Calculated properties

When the 2D heterostructure CdCl2/Mo0.5W0.5Te2 is calculated with HSE06 with r2SCAN's spin-orbit shift, the calculated E_g(Mo0.5W0.5Te2) is 1.29 eV and the calculated E_g(CdCl2) is 5.39 eV.

When the 2D heterostructure SnSe2/MgAl2S4 is calculated with HSE06 with r2SCAN's spin-orbit shift, the calculated E_g(MgAl2S4) is 3.018 eV and the calculated E_g(SnSe2) is 1.452 eV.

We ran HSE06 with r2SCAN's spin-orbit shift on the 2D heterostructure ZrNI/HfSeS and found that its calculated E_g(HfSeS) is 1.41 eV and its calculated E_g(ZrNI) is 1.17 eV.

When PtSe2 on MoTeS is calculated with HSE06 with r2SCAN's spin-orbit shift, the calculated E_g(MoTeS) is 1.49 eV and the calculated E_g(PtSe2) is 1.74 eV.

We ran HSE06 with r2SCAN's spin-orbit shift on antimonene on SnS2 (remark: unreliable, as it has next to no gap) and found that its calculated E_g(SnS2) is 2.457 eV and its calculated E_g(antimonene) is 1.466 eV.

When PtSSe on HfNBr is calculated with HSE06 with r2SCAN's spin-orbit shift, the calculated E_g(HfNBr) is 2.97 eV and the calculated E_g(PtSSe) is 2.11 eV.

When the 2D heterostructure BiOCl/PtO2 is calculated with HSE06 with r2SCAN's spin-orbit shift, the calculated E_g(PtO2) is 3.43 eV and the calculated E_g(BiOCl) is 3.51 eV.

We ran HSE06 with r2SCAN's spin-orbit shift on Mo0.25W0.75Te2 on ZrS2 (remark: unreliable, as it has next to no gap) and found that its calculated E_g(ZrS2) is 1.98 eV and its calculated E_g(Mo0.25W0.75Te2) is 1.22 eV.